At the r²SCAN+U+rVV10 and HSE06 level, Mn(PF6)2 [P-1] shows a maximum polar-mode LO frequency ωLO of 977 cm⁻¹.
At the DFT (r2SCAN) level, Sr3WO6 [C2/m] shows a maximum polar-mode LO frequency ωLO of 723 cm⁻¹.
According to r²SCAN and r²SCAN+rVV10, Tl4SiS4 [Cc] has a maximum polar-mode LO frequency ωLO of 523 cm⁻¹.
According to r²SCAN+U and HSE06, FeTi2O5 [Cmcm] has a maximum polar-mode LO frequency ωLO of 860 cm⁻¹.
According to r²SCAN and r²SCAN+rVV10, SiSe2 [P21/c] has a maximum polar-mode LO frequency ωLO of 495 cm⁻¹.
According to DFT (r2SCAN), YZn3N3 [P63/mmc] has a maximum polar-mode LO frequency ωLO of 626 cm⁻¹.
At the DFT (r2SCAN) level, YCu2ScO4 [P-3m1] shows a maximum polar-mode LO frequency ωLO of 733 cm⁻¹.
At the r²SCAN+U and HSE06 level, BaMnP2O7 [P-1] shows a maximum polar-mode LO frequency ωLO of 1257 cm⁻¹.
At the r²SCAN+U and HSE06 level, Fe2OF3 [Amm2] shows a maximum polar-mode LO frequency ωLO of 708 cm⁻¹.
According to DFT (r2SCAN), HgBeS2 [Pna21] has a maximum polar-mode LO frequency ωLO of 581 cm⁻¹.
At the DFT (r2SCAN) level, Hf3ZrO8 [I-42m] shows a maximum polar-mode LO frequency ωLO of 730 cm⁻¹.
At the DFT (r2SCAN) level, Ba3GeO5 [P-43m] shows a maximum polar-mode LO frequency ωLO of 742 cm⁻¹.